According to r2SCAN, La6ZnAl3 (space group P21/m) has an energy above hull of 48 meV/atom, a cohesive energy of 3.89 eV/atom, a states at Fermi level of 0.79 per eV per atom, an unenhanced Sommerfeld coefficient of 18.7 mJ/(mol K²) and a density of 5.66 g/cm³.